As measured, In3Te4 (R-3m) has a superconducting temperature of 1.25 K. With Eliashberg theory (on r2SCAN's linear response, with PBEsol's spin-orbit correction), we obtain for In3Te4 in R-3m, No. 166 (spin-orbit: if heavy) an isotropic Eliashberg T_c of 0.9 K, an anisotropic Eliashberg T_c (r2SCAN, with any spin-orbit correction) of 0.9 K, an electron-phonon coupling constant λ of 0.62, a logarithmic average phonon frequency ω_log in r2SCAN, including any spin-orbit correction of 4.9 meV, a Sommerfeld coefficient γ (r2SCAN, SOC-corrected where applicable) of 4.98 mJ/(mol K²) and a London magnetic penetration depth of the defect-free crystal (r2SCAN plus any SOC correction) of 82 nm. Calculations on HfZr9In2 in Pmmm, No. 47 (spin-orbit: if heavy) with Eliashberg theory (on r2SCAN's linear response, with PBEsol's spin-orbit correction) yield an isotropic Eliashberg T_c of 6.6 K, an anisotropic Eliashberg T_c (r2SCAN, with any spin-orbit correction) of 6.9 K, an electron-phonon coupling constant λ of 0.87, a logarithmic average phonon frequency ω_log in r2SCAN, including any spin-orbit correction of 12.9 meV, a Sommerfeld coefficient γ (r2SCAN, SOC-corrected where applicable) of 61.19 mJ/(mol K²) and an intrinsic London penetration depth of 84 nm. With isotropic Eliashberg theory in r2SCAN, we obtain for Sc4RuAl3 in Im-3m, No. 229 (spin-orbit: if heavy) an isotropic Eliashberg T_c of 10.9 K. When PtGa2 (Fm-3m) is measured, the superconducting temperature is 1.8 K (CaF2 type). Calculations on fluorite-type PtGa2 with isotropic Eliashberg theory in r2SCAN yield an isotropic Eliashberg T_c of 2.2 K. Calculations on Nb5BeZn2 in I4/mcm, No. 140 (spin-orbit: if heavy) with isotropic Eliashberg theory in r2SCAN yield an isotropic Eliashberg T_c of 3.8 K.